Calculations on orthorhombic CaSrBa2 [Cmmm] with AM05 yield a cell volume V of 401.0 Å³ and a number of formula units Z of 2.
With r²SCAN+rVV10, we obtain for tetragonal Bi2Mg4RbTe [P4/mmm] a cell volume V (8 atoms) of 259.4 Å³.
Calculations on monoclinic ZrO2 [C2/m] with r²SCAN yield a cell volume V (Z = 8) of 357.1 Å³ and a volume per atom of 14.88 Å³.
Calculations on orthorhombic Hg3Sc6CdMg2 [Cmmm] with HSE06 yield a cell volume V of 526.9 Å³ and a number of atoms in the cell of 24.